{"formula": "δ-Y2S3", "case": "electrons in the conduction band", "xc": "r2SCAN + spin-orbit coupling", "Seebeck coefficient at 900 K (doping 1e+18 per cm³) [μV/K]": -620, "Seebeck coefficient at 900 K (doping 1e+19 per cm³) [μV/K]": -422, "Seebeck coefficient at 900 K (doping 1e+20 per cm³) [μV/K]": -232, "Seebeck coefficient at 900 K (doping 1e+21 per cm³) [μV/K]": -77}
{"formula": "crystalline RuW electrode on a-HfO2, with 4.5 O/nm² at the interface", "xc": "r2SCAN with HSE06 band edges", "remark": "a learned potential made the glass; doubtful", "hole barrier [eV]": 3.364}
{"formula": "AgInSe2", "sg": "R-3m", "case": "(0001) surface, ending in half a plane of In over Se", "xc": "DFT (r2SCAN)", "outer atoms move out from slab middle (In) [Å]": -1.95}
{"formula": "monoclinic Ca2Zn(BO3)2", "sg": "No. 12", "xc": "DFT (r2SCAN)", "field gradient Vzz (Ca) [×10²¹ V/m²]": -0.68, "field gradient's asymmetry (Ca)": 0.85, "quadrupole coupling size (Ca) [MHz]": 0.667, "highest NQR line (Ca) [MHz]": 0.132, "field gradient Vzz (Zn) [×10²¹ V/m²]": 4.95, "field gradient's asymmetry (Zn)": 0.54}
{"formula": "InP", "case": "Se-for-P substitution", "xc": "hybrid DFT (HSE06)", "net spin moment (charge +1) [μB]": 0}
{"formula": "hexagonal Na3GdMn3O3(AsO4)3", "sg": "No. 176", "xc": "r2SCAN+U", "effective density of valence states at 300 K [per cm³]": 2.7e+20, "distance to the next valence band of its spin [eV]": 0.00, "distance to the valence top of the other spin [eV]": 1.43}
{"formula": "cubic SrSm2O4", "sg": "No. 227", "xc": "Boltzmann equation in r2SCAN", "share of the lattice thermal conductivity that is tunnelling between modes at 300 K by the Boltzmann equation in r2SCAN [%]": 3.00, "ratio of the best direction's lattice thermal conductivity to the worst's at 300 K by the Boltzmann equation in r2SCAN": 1.00, "lattice thermal conductivity in its worst direction at 300 K by the Boltzmann equation in r2SCAN [W/(m K)]": 11.65, "mean width of the phonons, as a share of their frequency, at 300 K by the Boltzmann equation in r2SCAN [%]": 2.10, "mean lattice thermal conductivity at 300 K by the Boltzmann equation in r2SCAN [W/(m K)]": 11.65, "mean lattice thermal conductivity in r2SCAN at 300 K in grains of 20 nm [W/(m K)]": 2.9}
{"formula": "tetragonal Ta3V4Sn", "sg": "No. 123", "xc": "DFT (r2SCAN)", "electrons per atom (filled shells, Ta 5d)": 4.1, "band centre from the Fermi level (filled shells, Ta 5d) [eV]": -2.13, "electrons per atom (filled shells, V 3d)": 3.9, "band centre from the Fermi level (filled shells, V 3d) [eV]": -1.74, "electrons per atom (filled shells, Sn 5s)": 1.3, "band centre from the Fermi level (filled shells, Sn 5s) [eV]": -8.70}
{"formula": "orthorhombic La2PtO4", "sg": "No. 64", "xc": "r2SCAN + spin-orbit coupling", "remark": "The undoped crystal's own electrons and holes change the coefficient by 10 μV/K or more up to 10¹⁸ per cm³ at 600 K and up to 10²⁰ at 900 K, and the second set's often at heavier doping and lower temperature too. Those values, of which some even have their sign reversed, hang on the gap, and on giving electrons and holes the same relaxation time. r2SCAN usually makes a gap too narrow. HSE06 gives these bands a gap of 1.76 eV", "undoped conductivity over relaxation time (a, 600 K) [×10¹⁸ per Ω m s]": 0.00020, "undoped conductivity over relaxation time (a, 900 K) [×10¹⁸ per Ω m s]": 0.0024, "undoped conductivity over relaxation time (b, 600 K) [×10¹⁸ per Ω m s]": 0.021, "undoped conductivity over relaxation time (b, 900 K) [×10¹⁸ per Ω m s]": 0.39, "undoped conductivity over relaxation time (c, 600 K) [×10¹⁸ per Ω m s]": 0.021, "undoped conductivity over relaxation time (c, 900 K) [×10¹⁸ per Ω m s]": 0.39}
{"formula": "cubic Hf2MnIr", "sg": "No. 225", "xc": "DFT (r2SCAN)", "remark": "metallic, and in good metals electrons carry most of the heat", "bulk over shear modulus": 1.96, "longitudinal sound speed [km/s]": 4.73, "transverse sound speed [km/s]": 2.61, "mean sound speed [km/s]": 2.91, "Debye temperature [K]": 340, "minimum lattice thermal conductivity [W/(m K)]": 0.86}
{"formula": "rhombohedral V2Ru3Ir3", "sg": "No. 166", "case": "superlattice with a 2 + 2 repeat", "xc": "DFT (PBEsol)", "density of states within about 0.4 eV of the Fermi level [states/eV per atom]": 0.810}
{"formula": "orthorhombic SrCa3Lu8O16", "sg": "No. 26", "xc": "r2SCAN+U, at the ground state's structure", "estimated depth of Ce³⁺'s 5d level below the conduction band [eV]": 0.80}
{"formula": "Nb6C5 (110) on a SrF2 (111) substrate", "xc": "r2SCAN+rVV10", "remark": "this method failed a lab check: work of separation", "work of separation [J/m²]": 1.08}
{"formula": "Rb2GeOSeS", "sg": "C2/m", "xc": "r2SCAN+rVV10 shifted to the HSE06 gap", "onset of direct absorption at 1 per μm [eV]": 3.83, "calculated onset above band gap [eV]": 0.21, "onset of direct absorption at 10 per μm [eV]": 4.86, "direct absorption at 589 nm [per μm]": 0.00, "efficiency of an ideal solar cell 0.5 μm thick by direct absorption [%]": 0.3}
{"formula": "benitoite-type BaSnSi3O9", "case": "Ba vacancy", "xc": "hybrid DFT (HSE06)", "remark": "further charges may be stable", "transition level above valence band (-1/-2) [eV]": 1.05, "transition level below conduction band (-1/-2) [eV]": 4.75}
{"formula": "amorphous Ge0.25As0.24Te0.51", "xc": "r2SCAN+rVV10", "remark": "a learned potential made the glass", "harmonic heat capacity (500 K) [J/(g K)]": 0.243, "harmonic heat capacity (600 K) [J/(g K)]": 0.244}
{"formula": "trigonal ZnTiMoO6", "sg": "No. 143", "xc": "r2SCANh", "magnetic moment [μB per atom]": 0.00}
{"formula": "tetragonal ScMgCu4Zn2", "sg": "No. 123", "xc": "DFT (r2SCAN)", "interband ε2 (0.5 eV)": 82, "interband ε2 (0.75 eV)": 44, "interband ε2 (1 eV)": 32, "interband ε2 (1.25 eV)": 33, "interband ε2 (1.5 eV)": 20, "interband ε2 (2 eV)": 11}
{"formula": "Ni3AlTe2", "sg": "P63/mmc", "xc": "r2SCAN+rVV10", "formation energy [eV per atom]": -0.36}
{"formula": "tetragonal SrCuSeF", "sg": "No. 129", "xc": "r2SCAN + spin-orbit coupling", "undoped conductivity over relaxation time (900 K) [×10¹⁸ per Ω m s]": 0.00018}
{"formula": "tetragonal Na3PS4", "sg": "P-421c", "xc": "diffusion Monte Carlo on cohesion (with LDA's fixed nodes)", "cohesive energy by diffusion Monte Carlo [eV per atom]": 3.33}
{"formula": "hexagonal ErRe2", "sg": "No. 194", "xc": "DFT (r2SCAN)", "elastic constant (C11) [GPa]": 322, "elastic constant (C12) [GPa]": 182, "elastic constant (C13) [GPa]": 164, "elastic constant (C33) [GPa]": 334, "elastic constant (C44) [GPa]": 43.6}
{"formula": "orthorhombic Ba2ZnAs2", "sg": "No. 72", "xc": "r2SCAN + spin-orbit coupling", "remark": "The undoped crystal's own electrons and holes change the coefficient by 10 μV/K or more up to 10¹⁹ per cm³ at 900 K, and the second set's often at heavier doping and lower temperature too. Those values hang on the gap, and on giving electrons and holes the same relaxation time. r2SCAN usually makes a gap too narrow. HSE06 gives these bands a gap of 1.11 eV", "undoped Seebeck coefficient (a, 600 K) [μV/K]": 20, "undoped Seebeck coefficient (a, 900 K) [μV/K]": -22, "undoped Seebeck coefficient (b, 600 K) [μV/K]": -515, "undoped Seebeck coefficient (b, 900 K) [μV/K]": -435, "undoped Seebeck coefficient (c, 600 K) [μV/K]": 201, "undoped Seebeck coefficient (c, 900 K) [μV/K]": 222}
{"formula": "monoclinic Sc6Ge2PTe3", "sg": "No. 12", "xc": "DFT (r2SCAN)", "states at the Fermi level per eV per atom of its element (Sc 3d)": 0.41, "states at the Fermi level per eV per atom of its element (Ge 4s)": 0.002, "states at the Fermi level per eV per atom of its element (Ge 4p)": 0.060, "states at the Fermi level per eV per atom of its element (P 3p)": 0.029, "states at the Fermi level per eV per atom of its element (Te 5s)": 0.001, "states at the Fermi level per eV per atom of its element (Te 5p)": 0.046}
{"formula": "monoclinic HgB2F6", "sg": "No. 15", "xc": "hybrid DFT (HSE06)", "calculated least direct gap [eV]": 3.81, "calculated band gap with spin-orbit coupling [eV]": 3.71, "calculated least direct gap with spin-orbit coupling [eV]": 3.78}
{"formula": "cubic Ba12Au6Zn", "sg": "No. 204", "xc": "DFT (r2SCAN)", "formation energy [eV per atom]": -0.50}
{"formula": "monoclinic SrCa5Pt3Li3", "sg": "No. 8", "case": "P = 2 GPa", "xc": "DFT (r2SCAN)", "lattice constant a [Å]": 7.309, "lattice constant b [Å]": 12.66, "lattice constant c [Å]": 7.270, "density [g/cm³]": 4.687, "mean distance to the nearest neighbour [Å]": 2.726, "shortest distance from Li to its first shell of neighbours [Å]": 2.415}
{"formula": "AgV2O5", "sg": "C2", "xc": "r2SCAN+U", "density [g/cm³]": 4.33, "energy above competing phases [meV/atom]": 89}
{"formula": "SrInGa", "sg": "Imm2", "xc": "DFT (r2SCAN)", "permittivity at 633 nm (ε1)": 8.7, "permittivity at 633 nm (ε2)": 29}
{"formula": "orthorhombic Y3Ni2", "sg": "No. 65", "xc": "DFT (r2SCAN)", "mean Bader basin volume (Y) [Å³]": 22.5, "mean Bader basin volume (Ni) [Å³]": 23.4}
{"formula": "orthorhombic Mg3AuZn2", "sg": "No. 65", "xc": "DFT (r2SCAN)", "mean Bader basin volume (Mg) [Å³]": 6.1, "mean Bader basin volume (Au) [Å³]": 33.0, "mean Bader basin volume (Zn) [Å³]": 26.5}
{"formula": "trigonal Zn3NiTi2O9", "sg": "No. 158", "xc": "DFT (r2SCAN)", "formation energy [eV per atom]": -2.10}